Computed values

Calculations on Re₂TaTi (space group #225) with r2SCAN meta-GGA yield a computed band gap of 0.00 eV.
Calculations on CoNi (space group R-3m) with HISS yield a computed band gap of 0.00 eV.
Calculations on BiCuMo₂O₈ (space group #1) with r2SCAN meta-GGA yield a computed band gap of 0.98 eV.
With HSE06 hybrid DFT, we obtain for FGeO₃PbRb (space group #187) (cell parameters taken from CsPbGeO₃F) a computed band gap of 4.22 eV.